DFT results

derived from r2SCAN and from the RPA on formation and cohesion (on r2SCAN's orbitals) predicts that GaBe2CuTe4 (space group I-4) has an absolute difference between the RPA and DFT formation energies of 0.08 eV/atom.